Calculated properties

r2SCAN with spin–orbit coupling gives holes in Sr2BiVO6 in Cmc21 a S at carrier concentration 1e+18 cm⁻³ and T = 600 K of 752 uV/K, a S at carrier concentration 1e+19 cm⁻³ and T = 600 K of 553 uV/K, a S at carrier concentration 1e+20 cm⁻³ and T = 600 K of 354 uV/K and a S at carrier concentration 1e+21 cm⁻³ and T = 600 K of 151 uV/K. r2SCAN with spin–orbit coupling gives electrons in the conduction band of barium aluminate (BaAl2O4) in Ama2, #40 a S at carrier concentration 1e+18 cm⁻³ and T = 600 K of -486 uV/K, a S at carrier concentration 1e+19 cm⁻³ and T = 600 K of -291 uV/K and a S at carrier concentration 1e+20 cm⁻³ and T = 600 K of -119 uV/K. HSE06 with spin–orbit coupling predicts that electrons in the conduction band of Ba2MgO3 in C2/c, #15 has a S at carrier concentration 1e+18 cm⁻³ and T = 600 K of -690 uV/K, a S at carrier concentration 1e+19 cm⁻³ and T = 600 K of -492 uV/K, a S at carrier concentration 1e+20 cm⁻³ and T = 600 K of -295 uV/K and a S at carrier concentration 1e+21 cm⁻³ and T = 600 K of -111 uV/K. r2SCAN with spin–orbit coupling predicts that positive charge carriers (holes) in ZnSiP in C2/m, #12 (remark: The undoped crystal's own electrons and holes change the coefficient by 10 μV/K or more up to 10¹⁹ per cm³ at 300 K, up to 10²⁰ at 600 K and up to 10²⁰ at 900 K, and the second set's often at heavier doping and lower temperature too. Those values, of which some even have their sign reversed, hang on the overlap, and on giving electrons and holes the same relaxation time. r2SCAN can close a real gap. HSE06 gives these bands a gap of 0.37 eV) has a S at carrier concentration 1e+18 cm⁻³ and T = 600 K of -17 uV/K, a S at carrier concentration 1e+19 cm⁻³ and T = 600 K of 18 uV/K, a S at carrier concentration 1e+20 cm⁻³ and T = 600 K of 105 uV/K and a S at carrier concentration 1e+21 cm⁻³ and T = 600 K of 52 uV/K. HSE06 with spin–orbit coupling gives electrons in the conduction band of K3ZnH5 in I4/mcm, #140 a S at carrier concentration 1e+18 cm⁻³ and T = 600 K of -652 uV/K, a S at carrier concentration 1e+19 cm⁻³ and T = 600 K of -454 uV/K, a S at carrier concentration 1e+20 cm⁻³ and T = 600 K of -260 uV/K and a S at carrier concentration 1e+21 cm⁻³ and T = 600 K of -96 uV/K. r2SCAN with spin–orbit coupling predicts that positive charge carriers (holes) in ThGeTe in I4/mmm, #139 (remark: The undoped crystal's own electrons and holes change the coefficient by 10 μV/K or more up to 10²⁰ per cm³ at 300 K, up to 10²¹ at 600 K and up to 10²¹ at 900 K, and the second set's often at heavier doping and lower temperature too. Those values, of which some even have their sign reversed, hang on the overlap, and on giving electrons and holes the same relaxation time. r2SCAN can close a real gap. HSE06 gives these bands no gap) has a S at carrier concentration 1e+19 cm⁻³ and T = 600 K of -18 uV/K and a S at carrier concentration 1e+20 cm⁻³ and T = 600 K of -10 uV/K. r2SCAN with spin–orbit coupling gives positive charge carriers (holes) in celestine (strontium sulfate) in Pnma, #62 a S at carrier concentration 1e+18 cm⁻³ and T = 600 K of 809 uV/K, a S at carrier concentration 1e+19 cm⁻³ and T = 600 K of 611 uV/K, a S at carrier concentration 1e+20 cm⁻³ and T = 600 K of 413 uV/K and a S at carrier concentration 1e+21 cm⁻³ and T = 600 K of 219 uV/K. r2SCAN with spin–orbit coupling predicts that electrons in the conduction band of Ag2CdGeTe2Se2 in C2, #5 (remark: The undoped crystal's own electrons and holes change the coefficient by 10 μV/K or more up to 10¹⁸ per cm³ at 600 K and up to 10¹⁹ at 900 K, and the second set's often at heavier doping and lower temperature too. Those values hang on the gap, and on giving electrons and holes the same relaxation time. r2SCAN usually makes a gap too narrow. HSE06 gives these bands a gap of 0.67 eV) has a S at carrier concentration 1e+18 cm⁻³ and T = 600 K of -202 uV/K, a S at carrier concentration 1e+19 cm⁻³ and T = 600 K of -127 uV/K and a S at carrier concentration 1e+20 cm⁻³ and T = 600 K of -94 uV/K.